Calculated properties

Crystal; Space group; Theory; Result
In3AsSe6; Cm, monoclinic; HSE06+D3; "unit-cell volume 472.8 Å³; number of atoms in the cell 20"
LaCN2F; P21/m, monoclinic; PBEsol; "unit cell volume 131.2 Å³; number of formula units Z 2"
PdAu2; I41/amd; r2SCAN; "cell volume V 398.2 Å³; number of formula units Z 8"
La2MgNiO5; I4/mmm, tetragonal; r²SCAN+U; "unit cell volume 1856 Å³; number of formula units Z 16"
HgZn5S4Te2; R3, rhombohedral; Stillinger-Weber (force field); conventional cell volume (hexagonal axes, Z = 3) 853.4 Å³
lutetium scandate; P3m1, trigonal; PBEsol; conventional cell volume (5 atoms) 58.77 Å³
Cd2SnSe3S; P1, triclinic; PBEsol; "volume of the unit cell 188.9 Å³; number of formula units Z 1; volume per atom 26.99 Å³"
rock-salt lead telluride; Fm-3m, cubic; PET-OMat-S (machine-learned potential); unit cell volume (Z = 4) 283.9 Å³
Hf3Ti5In2; C2, monoclinic; r2SCAN; volume of the unit cell (20 atoms) 392.4 Å³
LuScGe2O7; C2, monoclinic; MACE-MPA-0+D3(BJ) (machine-learned potential); "cell volume 285.9 Å³; number of atoms in the cell 22"
GdY2SbO7; Cmcm, orthorhombic; r2SCAN; "volume of the unit cell 587.4 Å³; number of formula units Z 4; volume per atom 13.35 Å³"
GaAl4AsSb4; Cm, monoclinic; PBEsol; "unit cell volume 556.1 Å³; number of formula units Z 2"
TiPtSi2; P4/mmm, tetragonal; MACE-MPA-0 (machine-learned potential); unit cell volume (4 atoms) 55.32 Å³
PdPtAgGa; I4/mmm, tetragonal; PBEsol; "conventional cell volume 239.4 Å³; number of formula units Z 4"
TaCo2; Cmcm, orthorhombic; PET-OMat-S (machine-learned potential); "unit cell volume 154.0 Å³; number of atoms in the cell 12"
Sc2PS; P4/mmm, tetragonal; r2SCAN; "unit-cell volume 72.76 Å³; number of formula units Z 1; volume per atom 18.19 Å³"